Calculated properties

Within r2SCAN+rVV10, CuHg2AlSe4 in I-4 is found to have a unit cell volume of 397.4 Å³ and a number of formula units Z of 2. ZrIn2Ga in P4/mmm was studied in optB86b-vdW, where its unit cell volume equals 82.53 Å³ and its number of atoms in the cell equals 4. Within PET-OMAD-S (machine-learned potential), TaNb2N3 in P-3m1 is found to have a unit cell volume of 62.95 Å³ and a number of formula units Z of 1. B1 PbS was studied in r²SCAN, where its unit cell volume equals 213.2 Å³ and its number of formula units Z equals 4. Within PET-MAD-S 1.6 (machine-learned potential), Ba3Pd2Ag7 in R-3m is found to have a unit cell volume (hexagonal axes, 36 atoms) of 828.8 Å³. BaMg2Rh4Ge2 in P4/mmm was studied in r²SCAN, where its unit cell volume (Z = 1) equals 164.0 Å³ and its volume per atom equals 18.22 Å³. SrSi7N10 in Pc was studied in r2SCAN+rVV10, where its unit cell volume equals 422.3 Å³ and its number of formula units Z equals 2. Within LDA, Na2TaNbO6 in P4/mmm is found to have a unit cell volume of 120.0 Å³ and a number of atoms in the cell of 10.